Simulation summary

We ran PET-OMat-S (machine-learned potential) on silicon carbide in C2/m and found that its lowest optical phonon frequency at Γ (imaginary shown as negative) is 221.2 cm^-1.